First-principles data

DFT-PBEsol run on tetragonal YRh2Ga2 [No. 129] finished: average DOS within approximately ±0.2 eV of the Fermi level = 0.512 states/eV per atom
r2SCAN+rVV10 run on ScZnIn2 [Cmcm] finished: average DOS within approximately ±0.2 eV of the Fermi level = 0.326 states/eV per atom
OFR2 run on monoclinic Au2CdTe2 [No. 11] finished: average DOS within approximately ±0.2 eV of the Fermi level = 0.404 states/eV per atom
HLE17 run on Hf2Sn [I4/mcm] (remark: doubtful) finished: average DOS within approximately ±0.2 eV of the Fermi level = 0.423 states/eV per atom
DFT-HSE06 run on orthorhombic MoAg [No. 51] finished: average DOS within approximately ±0.2 eV of the Fermi level = 0.577 states/eV per atom, mean Fermi speed = 5.579 10⁵ m/s
rVV10 run on TiSe2 [P63mc], -0.8% biaxial strain in the (0001) plane finished: average DOS within approximately ±0.2 eV of the Fermi level = 0.351 states/eV per atom, strain energy = 1.272 meV per atom, half-trace of the in-plane stress tensor (compression negative) = -0.973 GPa
r2SCAN+SOC run on hexagonal Ti2S [No. 194] finished: average DOS within approximately ±0.2 eV of the Fermi level = 0.691 states/eV per atom
WC run on tetragonal Y2Ni2Sn [No. 127] finished: average DOS within approximately ±0.2 eV of the Fermi level = 0.647 states/eV per atom